Computed values

Crystal, Theory, Result
cadmium(0001)/B-terminated aluminium diboride-structured niobium diboride (0001) stack, r²SCAN+rVV10, W_sep 1.80 J/m2; contact angle 0 °; metal–substrate distance 2.33 Å
"calcium oxide (100) (Fm-3m)/sodium magnesium fluoride (010) (Pnma), coincidence cell 2", r²SCAN+rVV10, W_sep 0.690 J/m2; d_min (film–substrate) 2.23 Å; interfacial dipole energy -1.31 eV
Pna21 ZnCl2(010) on Fm-3m PbSe(100), r²SCAN+rVV10, W_sep 0.587 J/m2; d_min (film–substrate) 2.43 Å; interfacial dipole energy 1.87 eV
rubidium calcium fluoride (100) (Pm-3m)/Ba2PdF6(100) (Cmce), r²SCAN+rVV10, W_sep 1.13 J/m2; d_min (film–substrate) 2.17 Å; interfacial dipole energy -2.19 eV
potassium bismuthide (0001) (P63/mmc)/Mg3Nb6O11(0001) (P-3m1), r²SCAN+rVV10, W_sep 1.34 J/m2; d_min (film–substrate) 2.39 Å; interfacial dipole energy -2.02 eV
boron nitride (0001) (P63/mmc)/ScAlN2(010) (Pmc21) [wurtzite (10-10)], r²SCAN+rVV10, W_sep 0.67 J/m2; d_min (film–substrate) 1.62 Å; interfacial dipole energy 0.29 eV
sodium hydride (100) (Fm-3m)/Ag2SiS3(001) (P21/c), r²SCAN+rVV10, W_sep 0.550 J/m2; d_min (film–substrate) 1.79 Å; interfacial dipole energy -1.10 eV
potassium iodide (100) (Fm-3m)/zinc metasilicate (110) (C2/c), r²SCAN+rVV10, W_sep 0.511 J/m2; d_min (film–substrate) 2.55 Å; interfacial dipole energy -1.60 eV
Pm-3m Ba3SnO(100) on I4/mmm Gd2BiO2(001), r²SCAN+rVV10, W_sep 1.81 J/m2; d_min (film–substrate) 3.42 Å; contact potential difference Φ(Ba3SnO) − Φ(Gd2BiO2) -2.44 eV
P2/c ScTaO4(11-1) on C2/c K2PaF7(001), r²SCAN+rVV10, W_sep 1.23 J/m2; d_min (film–substrate) 2.02 Å; interfacial dipole energy -0.11 eV
zinc gallate (111) (Fd-3m)/Cu3AsS4(110) (Pmn21), r²SCAN+rVV10, W_sep 1.35 J/m2; d_min (film–substrate) 1.97 Å; interfacial dipole energy -0.80 eV
MgAl2C2(0001) (P-3m1)/praseodymium oxytelluride (101) (I4/mmm), r²SCAN+rVV10, W_sep 0.791 J/m2; d_min (film–substrate) 1.82 Å; interfacial dipole energy 1.70 eV